Simulation summary

- Li2InBiBr6 (space group R-3): TM volume of the conventional unit cell (hexagonal axes, 30 atoms) 959.5 Å³, volume per atom 31.98 Å³